DFT results

Q: What does r2SCAN+rVV10 give for BiPd2Te2 [P6_3/mmc, hexagonal]?
A: The unit cell volume (10 atoms) is 238.1 Å³.

Q: What does LAK give for zirconium monogermanide [Fm-3m, cubic]?
A: The unit cell volume (Z = 4) is 168.8 Å³.